Simulation summary

orthorhombic SnSi3 (Imm2, orthorhombic), uniaxial strain ∥ [001]: +0.8%; CHGNet 0.3.0 (machine-learned potential); lowest optical phonon at the zone centre (negative if imaginary) 38.95 cm⁻¹
rhombohedral CrSbF6 (R-3, rhombohedral), cell parameters taken from MoSbF6; r2SCAN meta-GGA; lowest optical phonon at the zone centre (negative if imaginary) 86.15 cm⁻¹
CoPdZn10 (C2/m); DFT (PBEsol); lowest optical phonon at the zone centre (negative if imaginary) 90.87 cm⁻¹
rhombohedral Pd3IrGeSi3 (R3, rhombohedral); DFT (PBEsol); lowest optical phonon at the zone centre (negative if imaginary) 79.34 cm⁻¹
MnCuAl (P4/nmm); MACE-MPA-0 (machine-learned potential); lowest optical phonon at the zone centre (negative if imaginary) 122.3 cm⁻¹
Pd2PtSn (P4/mmm), -1.5% biaxial strain in the (001) plane; HISS; lowest optical phonon at the zone centre (negative if imaginary) 91.51 cm⁻¹
CuAu-I ordered InGaAs2; PET-OMat-S+D3(BJ) (machine-learned potential); lowest optical phonon at the zone centre (negative if imaginary) 47.83 cm⁻¹; mean lattice thermal conductivity at 300 K 16.57 W/(m K); lattice thermal conductivity across the c axis at 300 K 16.92 W/(m K); lattice thermal conductivity along the c axis at 300 K 15.89 W/(m K); mean lattice thermal conductivity at 300 K with a single isotope of each element 16.65 W/(m K); vs measured: In0.5Ga0.5As (alloy, F-43m): thermal conductivity = 0.05 W/(cm K) (polycrystal, lattice part, minimum of the alloy series)
ZrTiHf2O8 (Immm); r2SCAN meta-GGA; lowest optical phonon at the zone centre (negative if imaginary) 62.02 cm⁻¹
monoclinic Al3Ga2Sb2As3 (Cm, monoclinic); DFT (PBEsol); lowest optical phonon at the zone centre (negative if imaginary) 50.31 cm⁻¹
orthorhombic Nb (columbium) (Fddd, orthorhombic); DFT (PBEsol); lowest optical phonon at the zone centre (negative if imaginary) 19.66 cm⁻¹
monoclinic InAl3Ga2N6 (Cm, monoclinic), under biaxial strain of +1.5% in the (001) plane; r2SCAN meta-GGA; lowest optical phonon at the zone centre (negative if imaginary) 145.1 cm⁻¹; mean electronic relative permittivity 5.085; long-wavelength refractive index (mean over directions) 2.255
monoclinic Cs2Li3H5 (C2/m, monoclinic); DFT (PBEsol); lowest optical phonon at the zone centre (negative if imaginary) 45.73 cm⁻¹; mean electronic relative permittivity 3.652; long-wavelength refractive index (mean over directions) 1.911
rhombohedral Hf2NiAl3 (R-3m, rhombohedral); r2SCAN meta-GGA; lowest optical phonon at the zone centre (negative if imaginary) 119.2 cm⁻¹
monoclinic K2PbHfTe4 (P2/m, monoclinic), P = 1 GPa; r2SCAN meta-GGA; lowest optical phonon at the zone centre (negative if imaginary) 38.70 cm⁻¹
monoclinic K2AlInO4 (P2/m, monoclinic), cell parameters taken from K2ScInO4; DFT (PBEsol); lowest optical phonon at the zone centre (negative if imaginary) 42.03 cm⁻¹; mean electronic relative permittivity 3.753; long-wavelength refractive index (mean over directions) 1.937
monoclinic MgSiO3 (magnesium metasilicate) (C2/m, monoclinic); PET-MAD-S 1.6 (machine-learned potential); lowest optical phonon at the zone centre (negative if imaginary) 158.0 cm⁻¹; mean lattice thermal conductivity at 300 K 25.74 W/(m K); mean lattice thermal conductivity at 300 K with a single isotope of each element 26.31 W/(m K); vs measured: MgSiO3 (enstatite, Pbca): thermal conductivity = 4.34 W/(m K) (293 K)
hexagonal AgCuAl2O4 (P-6m2, hexagonal), under biaxial strain of -1.2% in the (0001) plane; r2SCAN meta-GGA; lowest optical phonon at the zone centre (negative if imaginary) 63.55 cm⁻¹; mean electronic relative permittivity 5.363; long-wavelength refractive index (mean over directions) 2.316; birefringence (extraordinary less ordinary index) -0.219
LaIrCoO6 (P312); MACE-MPA-0 (machine-learned potential); lowest optical phonon at the zone centre (negative if imaginary) 83.58 cm⁻¹
tetragonal AuAlSe2 (P42/m, tetragonal); DFT (PBEsol); lowest optical phonon at the zone centre (negative if imaginary) 40.79 cm⁻¹; mean electronic relative permittivity 5.918; mean linear thermal expansion coefficient at 300 K -0.117 10⁻⁶/K; thermal expansion coefficient across the c axis at 300 K -1.811 10⁻⁶/K; thermal expansion coefficient along the c axis at 300 K 3.271 10⁻⁶/K; mean Grüneisen parameter at 300 K -0.003
tetragonal Ba3SnO4 (I4/mmm, tetragonal); PET-MAD-S 1.6 (machine-learned potential); lowest optical phonon at the zone centre (negative if imaginary) -364.7 cm⁻¹
NiAs-type vanadium(II) sulfide; SevenNet-0 (machine-learned potential); lowest optical phonon at the zone centre (negative if imaginary) 170.0 cm⁻¹
rhombohedral In3GaS3Se3 (R3, rhombohedral), (0001) plane strained biaxially by -3%, remaining dimensions unchanged; r2SCAN meta-GGA; lowest optical phonon at the zone centre (negative if imaginary) 52.43 cm⁻¹
rhombohedral CaMgAsCl (R-3m, rhombohedral), P = 6 GPa; HSE06+D3; lowest optical phonon at the zone centre (negative if imaginary) 92.11 cm⁻¹
TlAgS (P-6m2); DFT (PBEsol); lowest optical phonon at the zone centre (negative if imaginary) 55.43 cm⁻¹